First-principles data

TaIr$_3$Al$_2$ (Pmma, #51) | r2SCAN | density: 15.38 g/cm³ | energy above competing phases: 173 meV/atom | cohesive energy: 6.87 eV/atom | states at Fermi level: 0.48 per eV per atom
ordered ScSe$_{0.5}$S$_{0.5}$ (R3m, #160) | r2SCAN | density: 4.39 g/cm³ | energy above competing phases: 39 meV/atom | cohesive energy: 5.35 eV/atom | states at Fermi level: 0.14 per eV per atom
LaPdO3 (Pnma) | r2SCAN+rVV10 | density: 7.56 g/cm³ | energy above competing phases: 33 meV/atom | cohesive energy: 5.65 eV/atom | states at Fermi level: 0.33 per eV per atom
RhPtCuSn (F-43m) | r2SCAN (remark: elastically unstable) | density: 13.2 g/cm³
YCoZn$_{11}$ (C2/m, #12) | r2SCAN | density: 7.49 g/cm³
CaNi$_2$F$_6$ (P$\bar{3}$1m, #162) | r2SCAN+U | density: 3.95 g/cm³ | energy above competing phases: 15 meV/atom
Ca$_2$Sc$_2$Bi$_2$S (I4/mmm, #139) | r2SCAN+rVV10 | density: 5.40 g/cm³
melt-quenched amorphous In$_2$O$_3$/Ga$_2$O$_3$-doped SnO$_2$ (11.2 mol% In$_2$O$_3$ and 7.1 mol% Ga$_2$O$_3$) | r2SCAN+rVV10 (remark: a learned potential made the glass) | density: 6.53 g/cm³
α-PbO2-type SnO$_2$ | r2SCAN+rVV10 | density: 7.08 g/cm³ | energy above competing phases: 13 meV/atom | cohesive energy: 4.99 eV/atom [experiment: SnO2 (P42/mnm): density = 6.95 g/cm³ (298 K); SnO2 (tetragonal, P42/mnm): cohesive energy = 4.7372 eV per atom (0 K)]
La$_6$ScMg (P4/mmm, #123) | r2SCAN | density: 5.42 g/cm³
PrClF$_2$ (P2$_1$/m, #11) | r2SCAN | density: 4.87 g/cm³ | energy above competing phases: 6 meV/atom
Ti$_9$N (Cmmm, #65) | r2SCAN | density: 4.67 g/cm³ | energy above competing phases: 17 meV/atom | cohesive energy: 5.12 eV/atom | states at Fermi level: 0.46 per eV per atom
Cu$_2$HfO$_3$ (P2$_1$/c, #14) | r2SCAN | density: 7.57 g/cm³ | energy above competing phases: 76 meV/atom | cohesive energy: 5.86 eV/atom
ZrTiGe$_2$N$_5$ (P2$_1$/m, #11) | r2SCAN | density: 5.53 g/cm³ | energy above competing phases: 74 meV/atom | states at Fermi level: 0.14 per eV per atom
amorphous Ga16Se84 | r2SCAN+rVV10 (remark: a learned potential made the glass) | density: 4.441 g/cm³ | Young's modulus: 16.631 GPa | mean coordination: 2.452 | mean bond length: 2.397 Å | formation energy: -0.174 eV/atom
TaAl (P2$_1$/m, #11) | r2SCAN | density: 10.42 g/cm³ | mean distance to the nearest neighbour: 2.698 Å | lattice constant a: 2.889 Å | lattice constant b: 4.489 Å | lattice constant c: 5.161 Å | β of the conventional cell: 98.11 °
Ti$_2$Mo$_3$Al$_5$ (R$\bar{3}$m, #166) | r2SCAN | density: 5.60 g/cm³ | energy above competing phases: 147 meV/atom | cohesive energy: 4.66 eV/atom | states at Fermi level: 0.60 per eV per atom
antiperovskite Co$_3$ZnN | r2SCAN | density: 8.27 g/cm³ | energy above competing phases: -24 meV/atom | cohesive energy: 4.14 eV/atom | states at Fermi level: 0.50 per eV per atom
NiCr2O7 (Cmcm) | r2SCAN+U+rVV10 | density: 3.08 g/cm³ | energy above competing phases: 59 meV/atom
InGeTaO$_6$ (P4$_2$nm, #102) | r2SCAN | density: 7.64 g/cm³ | energy above competing phases: 61 meV/atom | cohesive energy: 5.78 eV/atom
Si$_3$BP$_5$ (P1, #1) | r2SCAN+rVV10 | density: 2.66 g/cm³ | energy above competing phases: 96 meV/atom | cohesive energy: 4.42 eV/atom
Sr$_2$Ca$_2$MnFe$_3$O$_{12}$ (Pm, #6) | r2SCAN+U | density: 5.05 g/cm³
ZrGe$_2$F$_8$ (C2/m, #12) | r2SCAN+rVV10 (remark: elastically unstable) | density: 3.90 g/cm³
YNi$_2$Sn$_2$ (P4/nmm, #129) | r2SCAN | density: 7.72 g/cm³